Simulation summary

At the DFT-r2SCAN level, triclinic TeSe in No. 1 shows a ΔHf of -0.01 eV per atom.